Computed values

| Crystal | Space group | Theory | Remark | Result |
|---|---|---|---|---|
| rhombohedral AlGaP2 | R3m | HSE06+D3 | - | unit cell volume (hexagonal axes, 12 atoms) 237.6 Å³ |
| trigonal Ga2NP | P3m1 | r2SCAN+D3(BJ) | - | unit cell volume (12 atoms) 174.7 Å³ |
| YInIr2O7 | Imma | r2SCAN-L | - | cell volume V (Z = 4) 520.0 Å³ |
| monoclinic GaInPSb | Pm | revTPSS | - | unit-cell volume 217.2 Å³; number of atoms in the cell 8 |
| cubic PRu2 | Fm-3m | PBEsol | - | cell volume (12 atoms) 167.9 Å³ |
| α-ClIn | - | r²SCAN | - | volume of the unit cell (Z = 32) 1887 Å³ |
| trigonal Te | - | r²SCAN | - | volume of the unit cell 107.9 Å³; number of atoms in the cell 3 |
| monoclinic F7Na3Np | Cm | r²SCAN | - | unit-cell volume 329.6 Å³; number of atoms in the cell 22 |
| monoclinic GeMgNa2S4 | Pc | r2SCAN+rVV10 | - | volume of the unit cell 347.0 Å³; number of atoms in the cell 16 |
| MoNi7 | P-6m2 | r²SCAN | - | conventional cell volume 88.16 Å³; number of formula units Z 1; volume per atom 11.02 Å³ |
| A15 Ti3Ir | Pm-3n | CHGNet 0.3.0 (machine-learned potential) | - | unit cell volume (8 atoms) 127.1 Å³ |
| rhombohedral Bi2FeO6Sc | R3 | PBE | - | volume of the unit cell (hexagonal axes, 30 atoms) 407.3 Å³; volume per atom 13.58 Å³ |
| trigonal Hf3N6Ta2W | P3m1 | r²SCAN | - | unit cell volume 131.4 Å³; number of formula units Z 1; volume per atom 10.95 Å³ |
| trigonal Mn2Sb2Sr | P-3m1 | PBEsol | not the ground state | conventional cell volume 124.3 Å³; number of atoms in the cell 5 |
| tetragonal SbTeTh | P4/nmm | r2SCAN+rVV10 | - | conventional cell volume (Z = 2) 178.9 Å³; volume per atom 29.81 Å³ |
| monoclinic F2O6ScSe2Y | Pm | SevenNet-0 (machine-learned potential) | - | unit cell volume 191.6 Å³; number of atoms in the cell 12; volume per atom 15.97 Å³ |
| monoclinic AgNi2Sn4 | C2/m | r²SCAN | - | volume of the unit cell (14 atoms) 277.6 Å³ |
| hexagonal Ni2ScSi2Zr | P-6m2 | r²SCAN | - | conventional cell volume (6 atoms) 91.32 Å³ |
| Ag3Sn3Ge2Sb6 | I-43m | HSEsol | - | unit-cell volume (56 atoms) 1583 Å³ |
| MnPt8 | I4/mmm | r2SCAN+rVV10 | - | unit cell volume (Z = 2) 269.2 Å³ |
| Zn2SiO4 | I-42d | HSE06 | - | unit-cell volume (28 atoms) 319.8 Å³ |
| Ca4MgZn3 | I4/mmm | r²SCAN | - | volume of the unit cell 828.4 Å³; number of atoms in the cell 32 |
| trigonal BrCu2I | P3m1 | SevenNet-0 (machine-learned potential) | - | cell volume 102.2 Å³; number of formula units Z 1; volume per atom 25.55 Å³ |
| rutile HfO2 | - | rSCAN | - | unit cell volume (Z = 2) 74.07 Å³ |
| cubic MoNbRuTi | F-43m | r²SCAN | - | volume of the conventional unit cell 249.1 Å³; number of atoms in the cell 16 |
| monoclinic Al2As3In6Sb5 | C2 | MACE-MPA-0 (machine-learned potential) | - | unit cell volume 1022 Å³; number of formula units Z 2 |
| RhBe3 | P63/mmc | PBE | - | unit cell volume (8 atoms) 75.44 Å³; volume per atom 9.430 Å³ |
| InGaPAs | R3m | PBE | - | cell volume (hexagonal axes) 303.9 Å³; number of formula units Z 3 |
| monoclinic MoO8Rb2 | P21/c | r2SCAN+rVV10 | - | unit cell volume 679.8 Å³; number of atoms in the cell 44; volume per atom 15.45 Å³ |
| RbCuCd4As2 | R-3m | PBE | - | cell volume (hexagonal axes) 645.4 Å³; number of atoms in the cell 24 |
| hexagonal AlBHf6Sb | P-6 | PET-OMat-S (machine-learned potential) | - | cell volume 175.6 Å³; number of atoms in the cell 9 |
| NiP3O9 | P212121 | r2SCAN+U | - | volume of the conventional unit cell 581.9 Å³; number of formula units Z 4; volume per atom 11.19 Å³ |